Task: estimate the HSE result for MnGeF6 (space group P-1).
Answer: unit cell volume (8 atoms) 111.0 Å³

Task: estimate the r2SCAN+D3(BJ) result for Ta2WTeS5 (space group Cm).
Answer: cell volume V 373.8 Å³, number of formula units Z 2 and volume per atom 20.76 Å³

Task: estimate the GGA-PBEsol result for RhLiZnGa (space group Pm).
Answer: conventional cell volume (8 atoms) 109.0 Å³

Task: estimate the r²SCAN result for intermetallic LiLuPt3Be13 (space group P3m1).
Answer: volume of the unit cell (18 atoms) 180.5 Å³ and volume per atom 10.03 Å³

Q: What does GGA-PBEsol give for Zn3CTe (space group P3m1)?
A: The unit cell volume is 81.17 Å³, the number of atoms in the cell is 5 and the volume per atom is 16.23 Å³.

Task: estimate the PET-OMAD-S (machine-learned potential) result for Zn2SnO4 (space group Pbam).
Answer: cell volume (Z = 2) 161.9 Å³

Q: What does r²SCAN give for Hf5C4S2 (space group P-3m1)?
A: The volume of the conventional unit cell (11 atoms) is 165.2 Å³.

Q: What does MACE-MPA-0 (machine-learned potential) give for TiSTe (space group I2_12_12_1)?
A: The unit-cell volume is 386.8 Å³ and the number of formula units Z is 4.

Q: What does rev-vdW-DF2 give for BaSrTi2O6 (space group Fm-3m)?
A: The conventional cell volume is 495.2 Å³ and the number of atoms in the cell is 40.

Q: What does GGA-PBEsol give for KFe2Sb2 (potassium iron antimonide) (space group I4/mmm)?
A: The volume of the conventional unit cell (Z = 2) is 222.5 Å³ and the volume per atom is 22.25 Å³.

Q: What does vdW-DF3-opt1 give for Be2Mg2STe3 (space group P-4m2)?
A: The volume of the conventional unit cell is 197.9 Å³ and the number of formula units Z is 1.

Q: What does r2SCAN+rVV10 give for NaSc26Bi13 (space group I4/mmm)?
A: The unit-cell volume is 1943 Å³ and the number of atoms in the cell is 80.

Q: What does r2SCAN+U give for ZnNiF5 (zinc nickel fluoride) (space group C2/c)?
A: The unit cell volume (Z = 4) is 325.6 Å³.

Task: estimate the HSE result for In3AlPSb3 (space group Amm2).
Answer: unit cell volume 497.4 Å³, number of formula units Z 2 and volume per atom 31.09 Å³

Task: estimate the r²SCAN result for Y2PdGe3 (yttrium palladium germanide) (space group P6/mmm).
Answer: cell volume 247.6 Å³ and number of formula units Z 2

Q: What does r²SCAN give for Cs2W6Br3Cl11 (space group R3)?
A: The volume of the conventional unit cell (hexagonal axes) is 2027 Å³, the number of formula units Z is 3 and the volume per atom is 30.71 Å³.

Q: What does PET-OMat-S (machine-learned potential) give for intermetallic RhCo6Pt (space group P-6m2)?
A: The unit cell volume is 95.48 Å³ and the number of formula units Z is 1.

Task: estimate the GGA-PBEsol result for Y3TaO7 (space group C2221).
Answer: unit-cell volume 576.5 Å³, number of atoms in the cell 44 and volume per atom 13.10 Å³

Q: What does SevenNet-0 (machine-learned potential) give for Sr2Ca3Bi2O2 (strontium calcium bismuth oxide) (space group P-4m2)?
A: The volume of the conventional unit cell is 241.8 Å³ and the number of formula units Z is 1.

Q: What does WC give for Li2Be2PBi (space group P4mm)?
A: The volume of the conventional unit cell (Z = 1) is 96.00 Å³ and the volume per atom is 16.00 Å³.

Q: What does GGA-PBEsol give for MgZn3TeSe3 (space group Pm)?
A: The cell volume is 197.3 Å³ and the number of formula units Z is 1.

Q: What does r²SCAN give for IrCuBe2 (space group P4/mmm)?
A: The unit cell volume is 40.92 Å³ and the number of atoms in the cell is 4.

Task: estimate the PET-OMat-S (machine-learned potential) result for intermetallic Ti2TaMo3 (space group P4mm).
Answer: volume of the unit cell (Z = 1) 98.08 Å³ and volume per atom 16.35 Å³

Task: estimate the r2SCAN+rVV10 result for BiInNbTe5 (bismuth indium niobium telluride) (space group P-1).
Answer: volume of the unit cell (64 atoms) 2127 Å³ and volume per atom 33.24 Å³

Task: estimate the GGA-PBEsol result for intermetallic Y2ScNiZn2 (space group P2/m).
Answer: cell volume V (Z = 1) 116.8 Å³

Q: What does GGA-PBEsol give for GeSiC2 (space group P6_3mc)?
A: The cell volume V is 89.44 Å³ and the number of formula units Z is 2.

Task: estimate the GGA-PBEsol result for intermetallic NiTl6 (space group P4/mmm).
Answer: unit cell volume (7 atoms) 178.7 Å³

Task: estimate the GGA-PBEsol result for CdHg2Te3 (cadmium mercury telluride) (space group C2).
Answer: conventional cell volume 360.7 Å³, number of formula units Z 2 and volume per atom 30.06 Å³

Q: What does r2SCAN+U give for Lu2NiO4 (space group Pbam)?
A: The unit cell volume (Z = 2) is 161.8 Å³ and the volume per atom is 11.56 Å³.

Q: What does SCAN give for Rb2SrCaAs2 (rubidium strontium calcium arsenide) (space group P-4m2)?
A: The volume of the conventional unit cell is 223.3 Å³ and the number of atoms in the cell is 6.

Q: What does PET-OMat-S (machine-learned potential) give for intermetallic FePd3PtNi3 (space group P-4m2)?
A: The unit cell volume (Z = 1) is 106.7 Å³.

Task: estimate the r²SCAN result for PdPS (palladium phosphide sulfide) (space group P2_1/c).
Answer: conventional cell volume 212.5 Å³, number of atoms in the cell 12 and volume per atom 17.71 Å³